First-principles data

Rb3Y2PuSe6 (C2/m) was studied in r2SCAN+rVV10, where its magnetisation equals 0.16 T. Within r2SCAN meta-GGA, AcRhSbO₆ (P3̄1c, #163) is found to have a magnetisation of 0.090 T. MgRu₂Sn (Fm3̄m, #225) was studied in r2SCAN meta-GGA, where its magnetisation equals 0.10 T and its spin polarisation at Fermi level equals -36 %. Within r2SCAN meta-GGA, Ce₆Mg₂₃Sb (Fm3̄m, #225) is found to have a magnetisation of 0.039 T and a spin polarisation at Fermi level of 3 %. Within r2SCAN meta-GGA, Sc₆CoP₂ (P6̄2m, #189) is found to have a magnetisation of 0.25 T and a spin polarisation at Fermi level of 49 %. Rb4La3PuO8 (R-3m) was studied in r2SCAN meta-GGA, where its magnetisation equals 0.19 T. LaMoMnSi₂ (I4̄m2, #119) was studied in r2SCAN meta-GGA, where its magnetisation equals 0.26 T and its spin polarisation at Fermi level equals -35 %. AgCr₂Se₄ (Fd3̄m, #227) was studied in r2SCAN meta-GGA, where its magnetisation equals 0.41 T and its spin polarisation at Fermi level equals 47 %.